Computed values

Task: estimate the DFT-r2SCAN result for Ca$_2$HoSbO$_6$ (R3).
Answer: energy offset between the first and second valence bands 0.03 eV

Q: What does r²SCAN+rVV10 give for K2Sc2SnS6 (C2/m)?
A: The energy offset between the first and second valence bands is 0.00 eV.

Task: estimate the r²SCAN+rVV10 result for Mg2SnSe4 (Pnma).
Answer: energy offset between the first and second valence bands 0.00 eV

Task: estimate the DFT-r2SCAN result for RbPt$_2$O$_3$ (R$\bar{3}$m).
Answer: energy offset between the first and second valence bands 0.00 eV

Task: estimate the r²SCAN+rVV10 result for DyTmH$_2$Cl$_4$ (P$\bar{6}$m2).
Answer: energy offset between the first and second valence bands 0.25 eV

Task: estimate the r²SCAN+rVV10 result for C10H4I2 (P21/c).
Answer: energy offset between the first and second valence bands 0.00 eV

Q: What does r²SCAN+rVV10 give for K2GeP2 (Ibam)?
A: The energy offset between the first and second valence bands is 0.47 eV.

Q: What does r²SCAN+rVV10 give for C6H8CuIN2 (P21/c)?
A: The energy offset between the first and second valence bands is 0.00 eV.

Task: estimate the DFT-r2SCAN result for FrAuH$_3$ (I4/mmm).
Answer: energy offset between the first and second valence bands 0.40 eV

Q: What does DFT-r2SCAN give for InGa3N4 (P-43m)?
A: The energy offset between the first and second valence bands is 0.00 eV.

Q: What does r²SCAN+rVV10 give for BeC$_4$O$_4$·4H$_2$O (Cmcm)?
A: The energy offset between the first and second valence bands is 0.00 eV.

Task: estimate the r²SCAN+rVV10 result for C$_{15}$H$_{12}$FN$_3$O (P2$_1$).
Answer: energy offset between the first and second valence bands 0.00 eV

Q: What does DFT-r2SCAN give for NaCaTiTaO$_6$ (Pc)?
A: The energy offset between the first and second valence bands is 0.00 eV.

Task: estimate the DFT-r2SCAN result for PbInF$_4$ (P$\bar{1}$).
Answer: energy offset between the first and second valence bands 1.66 eV

Q: What does DFT-r2SCAN give for LuInO$_3$ (P6$_3$cm)?
A: The energy offset between the first and second valence bands is 0.00 eV.

Q: What does r²SCAN+rVV10 give for LaCuTe$_2$ (P$\bar{4}$2$_1$m)?
A: The energy offset between the first and second valence bands is 0.00 eV.